First-principles data

Within r²SCAN, harmonic, K2Cd(CO3)2 (No. 166) is found to have a lowest optical phonon frequency ω_opt(Γ) in r2SCAN (< 0 if imaginary) of 70 cm⁻¹, a r2SCAN maximum zone-center phonon frequency without the nonanalytic correction of 1414 cm⁻¹, a lowest phonon frequency at cell-doubling wave vectors from r2SCAN (negative values denote imaginary modes) of 45 cm⁻¹, a largest imaginary phonon frequency (r2SCAN, given as negative, 0 if none) of 0 cm⁻¹, a maximum phonon energy ħω_max (r²SCAN) of 1548 cm⁻¹ and a mean phonon wavenumber at the r²SCAN level of 475 cm⁻¹.
YTc2 (P41212) was studied in r²SCAN, harmonic, where its lowest optical phonon frequency ω_opt(Γ) in r2SCAN (< 0 if imaginary) equals -33 cm⁻¹, its r2SCAN maximum zone-center phonon frequency without the nonanalytic correction equals 264 cm⁻¹, its lowest phonon frequency at cell-doubling wave vectors from r2SCAN (negative values denote imaginary modes) equals 22 cm⁻¹, its largest imaginary phonon frequency (r2SCAN, given as negative, 0 if none) equals -33 cm⁻¹ and its maximum phonon energy ħω_max (r²SCAN) equals 264 cm⁻¹.